DFT results

Q: What does r²SCAN give for Ti₃Cu₂Al [P4/mmm, tetragonal]?
A: The energy above the convex hull is 59 meV per atom, the cohesive energy is 4.44 eV/atom, the DOS at the Fermi level is 0.64 per eV per atom, the band-structure Sommerfeld coefficient γ_band is 9.00 mJ/(mol K²) and the ρ_calc is 5.54 g/cm³.

Task: estimate the r²SCAN result for Hf₃FeC [Cmcm, orthorhombic].
Answer: energy above the convex hull 112 meV per atom, cohesive energy 6.70 eV/atom, DOS at the Fermi level 0.64 per eV per atom, band-structure Sommerfeld coefficient γ_band 7.50 mJ/(mol K²), ρ_calc 12.21 g/cm³ and SOC-corrected formation energy -0.436 eV/atom

Task: estimate the r²SCAN result for Ba2Pd2Zn [C2/c].
Answer: energy above the convex hull 31 meV per atom, cohesive energy 3.28 eV/atom, DOS at the Fermi level 0.61 per eV per atom, band-structure Sommerfeld coefficient γ_band 7.15 mJ/(mol K²) and ρ_calc 6.95 g/cm³

Task: estimate the r²SCAN+rVV10 result for Rb₄Ce₃HfSe₈ [R3̄m, rhombohedral].
Answer: energy above the convex hull 46 meV per atom, cohesive energy 4.64 eV/atom, DOS at the Fermi level 0.48 per eV per atom, band-structure Sommerfeld coefficient γ_band 18.2 mJ/(mol K²), ρ_calc 5.24 g/cm³ and SOC-corrected formation energy -1.844 eV/atom

Q: What does r²SCAN give for Sr2Zn4InAl3 [P-4m2]?
A: The energy above the convex hull is 49 meV per atom, the cohesive energy is 2.57 eV/atom, the DOS at the Fermi level is 0.37 per eV per atom, the band-structure Sommerfeld coefficient γ_band is 8.7 mJ/(mol K²) and the ρ_calc is 4.90 g/cm³.

Q: What does r²SCAN+rVV10 give for WMoTeSe2S [P3m1]?
A: The energy above the convex hull is 80 meV per atom, the cohesive energy is 4.80 eV/atom, the DOS at the Fermi level is 0.06 per eV per atom, the band-structure Sommerfeld coefficient γ_band is 0.90 mJ/(mol K²), the ρ_calc is 7.83 g/cm³ and the SOC-corrected formation energy is -0.554 eV/atom.

Task: estimate the r²SCAN result for MgTi₂Rh₅B₂ [P4/mbm, tetragonal].
Answer: energy above the convex hull 47 meV per atom, cohesive energy 5.80 eV/atom, DOS at the Fermi level 0.26 per eV per atom, band-structure Sommerfeld coefficient γ_band 6.0 mJ/(mol K²) and ρ_calc 8.55 g/cm³

Q: What does r²SCAN give for V₂CrSi₆ [C222, orthorhombic]?
A: The energy above the convex hull is 16 meV per atom, the cohesive energy is 4.92 eV/atom, the DOS at the Fermi level is 0.22 per eV per atom, the band-structure Sommerfeld coefficient γ_band is 4.68 mJ/(mol K²) and the ρ_calc is 4.85 g/cm³.

Q: What does r²SCAN+rVV10 give for Sr2NiIr [R3m]?
A: The energy above the convex hull is 0.0 meV per atom, the cohesive energy is 4.27 eV/atom, the DOS at the Fermi level is 1.07 per eV per atom, the band-structure Sommerfeld coefficient γ_band is 10.04 mJ/(mol K²), the ρ_calc is 5.90 g/cm³ and the SOC-corrected formation energy is -0.160 eV/atom.

Task: estimate the r²SCAN result for TiRuPdAl [P4mm, tetragonal].
Answer: energy above the convex hull 77 meV per atom, cohesive energy 5.47 eV/atom, DOS at the Fermi level 0.47 per eV per atom, band-structure Sommerfeld coefficient γ_band 4.48 mJ/(mol K²) and ρ_calc 8.15 g/cm³

Task: estimate the r²SCAN result for TiVSi [I4/mmm, tetragonal].
Answer: energy above the convex hull 9 meV per atom, cohesive energy 5.38 eV/atom, DOS at the Fermi level 0.50 per eV per atom, band-structure Sommerfeld coefficient γ_band 3.51 mJ/(mol K²) and ρ_calc 4.88 g/cm³

Q: What does r²SCAN give for BaGa₂Al₂ [P4/nmm, tetragonal]?
A: The energy above the convex hull is 16 meV per atom, the cohesive energy is 3.40 eV/atom, the DOS at the Fermi level is 0.20 per eV per atom, the band-structure Sommerfeld coefficient γ_band is 2.35 mJ/(mol K²) and the ρ_calc is 4.84 g/cm³.

Task: estimate the r²SCAN result for Mg₁₃In₃ [Amm2, orthorhombic].
Answer: energy above the convex hull 37 meV per atom, cohesive energy 1.89 eV/atom, DOS at the Fermi level 0.34 per eV per atom, band-structure Sommerfeld coefficient γ_band 13.0 mJ/(mol K²) and ρ_calc 3.02 g/cm³

Q: What does r²SCAN give for CaMg₇Ag₅ [Imm2, orthorhombic]?
A: The energy above the convex hull is 30 meV per atom, the cohesive energy is 2.36 eV/atom, the DOS at the Fermi level is 0.37 per eV per atom, the band-structure Sommerfeld coefficient γ_band is 11.2 mJ/(mol K²) and the ρ_calc is 4.66 g/cm³.

Task: estimate the r²SCAN result for Zr₄SnSb₇ [Pm, monoclinic].
Answer: energy above the convex hull 0.0 meV per atom, cohesive energy 4.28 eV/atom, DOS at the Fermi level 0.27 per eV per atom, band-structure Sommerfeld coefficient γ_band 7.6 mJ/(mol K²), ρ_calc 7.65 g/cm³ and SOC-corrected formation energy -0.623 eV/atom

Q: What does r²SCAN give for Ba7Rh2Ag2 [P-1]?
A: The energy above the convex hull is 50 meV per atom, the cohesive energy is 3.00 eV/atom, the DOS at the Fermi level is 0.55 per eV per atom, the band-structure Sommerfeld coefficient γ_band is 14.2 mJ/(mol K²) and the ρ_calc is 5.40 g/cm³.

Task: estimate the r²SCAN result for V₄Si₂C [Pbam, orthorhombic].
Answer: energy above the convex hull 97 meV per atom, cohesive energy 5.67 eV/atom, DOS at the Fermi level 0.57 per eV per atom, band-structure Sommerfeld coefficient γ_band 9.45 mJ/(mol K²) and ρ_calc 5.28 g/cm³

Task: estimate the r²SCAN result for CrAu₂ [C2/m, monoclinic].
Answer: energy above the convex hull 6 meV per atom, cohesive energy 3.55 eV/atom, DOS at the Fermi level 0.37 per eV per atom, band-structure Sommerfeld coefficient γ_band 2.61 mJ/(mol K²), ρ_calc 14.74 g/cm³ and SOC-corrected formation energy -0.116 eV/atom

Q: What does r²SCAN give for Cu₃Ag [P4/mmm, tetragonal]?
A: The energy above the convex hull is 80 meV per atom, the cohesive energy is 3.56 eV/atom, the DOS at the Fermi level is 0.28 per eV per atom, the band-structure Sommerfeld coefficient γ_band is 2.64 mJ/(mol K²) and the ρ_calc is 9.57 g/cm³.

Q: What does r²SCAN give for Ni6InTe2 [I4mm]?
A: The energy above the convex hull is 38 meV per atom, the cohesive energy is 3.99 eV/atom, the DOS at the Fermi level is 0.53 per eV per atom, the band-structure Sommerfeld coefficient γ_band is 11.25 mJ/(mol K²), the ρ_calc is 8.81 g/cm³ and the SOC-corrected formation energy is -0.109 eV/atom.

Q: What does r²SCAN give for Y₂Ni₃AuGe₄ [P4̄m2, tetragonal]?
A: The energy above the convex hull is 19 meV per atom, the cohesive energy is 4.78 eV/atom, the DOS at the Fermi level is 0.42 per eV per atom, the band-structure Sommerfeld coefficient γ_band is 10.0 mJ/(mol K²), the ρ_calc is 8.41 g/cm³ and the SOC-corrected formation energy is -0.675 eV/atom.

Q: What does r²SCAN give for Au₂Al [Cmc2₁, orthorhombic]?
A: The energy above the convex hull is 4 meV per atom, the cohesive energy is 3.80 eV/atom, the DOS at the Fermi level is 0.18 per eV per atom, the band-structure Sommerfeld coefficient γ_band is 1.23 mJ/(mol K²), the ρ_calc is 13.88 g/cm³ and the SOC-corrected formation energy is -0.338 eV/atom.
As measured, Au2Al (γ) has a formation enthalpy of -104.7 kJ/mol.

Q: What does r²SCAN give for Sc₅HfCu₆ [Cmmm, orthorhombic]?
A: The energy above the convex hull is 13 meV per atom, the cohesive energy is 4.40 eV/atom, the DOS at the Fermi level is 0.59 per eV per atom, the band-structure Sommerfeld coefficient γ_band is 16.6 mJ/(mol K²), the ρ_calc is 6.41 g/cm³ and the SOC-corrected formation energy is -0.242 eV/atom.

Q: What does r²SCAN give for Mg₅Pt₃ [C2/m, monoclinic]?
A: The energy above the convex hull is 42 meV per atom, the cohesive energy is 3.95 eV/atom, the DOS at the Fermi level is 0.31 per eV per atom, the band-structure Sommerfeld coefficient γ_band is 5.92 mJ/(mol K²), the ρ_calc is 8.36 g/cm³ and the SOC-corrected formation energy is -0.714 eV/atom.

Q: What does r²SCAN give for LaPt₂CuZn [I4̄m2, tetragonal]?
A: The energy above the convex hull is 56 meV per atom, the cohesive energy is 4.90 eV/atom, the DOS at the Fermi level is 0.43 per eV per atom, the band-structure Sommerfeld coefficient γ_band is 5.10 mJ/(mol K²), the ρ_calc is 11.54 g/cm³ and the SOC-corrected formation energy is -0.743 eV/atom.

Q: What does r²SCAN give for Zr2Bi [Cmcm]?
A: The energy above the convex hull is 53 meV per atom, the cohesive energy is 4.92 eV/atom, the DOS at the Fermi level is 0.71 per eV per atom, the band-structure Sommerfeld coefficient γ_band is 5.01 mJ/(mol K²), the ρ_calc is 9.28 g/cm³ and the SOC-corrected formation energy is -0.328 eV/atom.

Q: What does r²SCAN give for Ca3Pd7Ga2 [R-3m]?
A: The energy above the convex hull is 6 meV per atom, the cohesive energy is 4.15 eV/atom, the DOS at the Fermi level is 0.33 per eV per atom, the band-structure Sommerfeld coefficient γ_band is 9.2 mJ/(mol K²) and the ρ_calc is 7.55 g/cm³.

Q: What does r²SCAN give for Co3N [P6322]?
A: The energy above the convex hull is 174 meV per atom, the cohesive energy is 4.57 eV/atom, the DOS at the Fermi level is 0.43 per eV per atom, the band-structure Sommerfeld coefficient γ_band is 4.00 mJ/(mol K²) and the ρ_calc is 8.19 g/cm³.
When Co3N (hexagonal close-packed) is measured, the density is 7.92 g/cm³.

Q: What does r²SCAN give for SrCa₂Mg₃ [P4/mmm, tetragonal]?
A: The energy above the convex hull is 34 meV per atom, the cohesive energy is 1.92 eV/atom, the DOS at the Fermi level is 0.85 per eV per atom, the band-structure Sommerfeld coefficient γ_band is 11.94 mJ/(mol K²) and the ρ_calc is 2.01 g/cm³.

Q: What does r²SCAN+rVV10 give for K₆NbP₄ [P6₃mc, hexagonal]?
A: The energy above the convex hull is 38 meV per atom, the cohesive energy is 2.99 eV/atom, the DOS at the Fermi level is 0.90 per eV per atom, the band-structure Sommerfeld coefficient γ_band is 23.4 mJ/(mol K²) and the ρ_calc is 2.13 g/cm³.

Task: estimate the r²SCAN result for Hf₂V₂C₃ [C2/m, monoclinic].
Answer: energy above the convex hull 25 meV per atom, cohesive energy 7.26 eV/atom, DOS at the Fermi level 0.37 per eV per atom, band-structure Sommerfeld coefficient γ_band 6.09 mJ/(mol K²), ρ_calc 9.73 g/cm³ and SOC-corrected formation energy -0.840 eV/atom

Task: estimate the r²SCAN result for Y2Pd9In [P4/mmm].
Answer: energy above the convex hull 9 meV per atom, cohesive energy 4.71 eV/atom, DOS at the Fermi level 0.43 per eV per atom, band-structure Sommerfeld coefficient γ_band 12.1 mJ/(mol K²) and ρ_calc 10.31 g/cm³